Simulation summary

Na (sodium) [Im-3m] | MS2 | isotropic transverse contraction ratio 0.320; vs expt.: Poisson's ratio = 0.342 (bcc)